DFT results

formula & symmetry & system & functional & remark & mean electron mass [electron masses] \\
\hline
strontium hafnium oxide & P4/mbm & - & r²SCAN & - & 0.53 \\
WThBaN₄ & P2₁/m & - & r²SCAN & - & 1.20 \\
CsCeSe₂O₈ & P3̄ & - & r²SCAN & - & 16.00 \\
Rb3RhClF5 & Cm & - & r²SCAN+SOC & doubtful & 4.94 \\
In2UBr4F2 & C2/m & - & r²SCAN+rVV10 & - & 30.00 \\
InMnCaCl₅ & C2/c & - & r²SCAN+U+rVV10 & - & 1.70 \\
hoernesite (Mg₃(AsO₄)₂·8H₂O) & - & - & r²SCAN+rVV10 & - & 0.49 \\
Ag5(PO4)Te & P4/nmm & - & r²SCAN & - & 0.31 \\
chalcopyrite cadmium silicon diarsenide & I4̄2d & - & mBJ & - & 0.11 \\
PbCsAsBr₆ & P312 & - & r²SCAN+rVV10 & - & 1.00 \\
GaCa₃As₃ & P6₃/m & - & r²SCAN+rVV10 & - & 2.00 \\
Zn3TeO6 & C2/c & - & r²SCAN & - & 0.28 \\
Hg3S2 & Fdd2 & - & r²SCAN+rVV10 & - & 0.67 \\
C₉H₁₁ClCu₂O₁₀ & Cmcm & - & r²SCAN+rVV10 & - & 12.00 \\
NaTlBaCl6 & P312 & - & r²SCAN+rVV10 & - & 1.00 \\
Al₂CuAgS₄ & I4̄2m & under 20 GPa & SOGGA & - & 0.49 \\
Ga₅P₄As & Imm2 & - & r²SCAN+D3(BJ) & doubtful & 0.34 \\
AgTe₃I & Pmna & - & r²SCAN+rVV10 & - & 0.55 \\
Cs₂GeS₃ & C2/m & - & r²SCAN+D3(BJ)-ATM & - & 1.69 \\
Pu₂ScCs₃Se₆ & C2/m & - & r²SCAN+rVV10 & - & 21.00 \\
Y2HgO4 & C2/m & - & r²SCAN & - & 1.40 \\
Ba₃GeS₄O & R3m & - & HSE06 & - & 0.64 \\
Si4Se7S & P3m1 & - & r²SCAN+D4 & - & 0.38 \\
Ca₂SrAs₂ & P3̄m1 & - & PBEsol+D3(BJ) & - & 0.66 \\
Hf₂PbCaO₆ & Imm2 & - & r²SCAN & doubtful & 0.51 \\
NpAg₂I₈ & C2/m & - & r²SCAN+rVV10 & - & 13.00 \\
C10H10O4Te2 & P-1 & at 0.5 GPa & SG4 & doubtful & 1.73 \\
C₁₂H₈FeN₂ & P2₁/m & - & r²SCAN+rVV10 & - & 3.30 \\
HgCaSe₂ & R3̄m & - & WC & - & 0.08 \\
HfGeS₄ & I4₁/a & - & r²SCAN & - & 0.26 \\
Pb₃STe₂ & Immm & +3% biaxial strain parallel to (010) & r²SCAN & doubtful & 0.17 \\
Zn₃Mg₅S₈ & Pm & - & PBEsol & - & 0.22 \\